compound	space group	functional	result
TaNbSe	P4/nmm	BEEF-vdW	unit cell volume 118.3 Å³; number of atoms in the cell 6
Mg2IrAl3	R-3m	SevenNet-l3i5 (machine-learned potential)	unit cell volume (hexagonal axes) 302.8 Å³; number of formula units Z 3; volume per atom 16.82 Å³
CdI2-type SiS2	P-3m1	LDA	unit cell volume (Z = 1) 52.37 Å³; volume per atom 17.46 Å³
AgCu2Cl3	I-4m2	PBEsol	unit cell volume (Z = 2) 246.2 Å³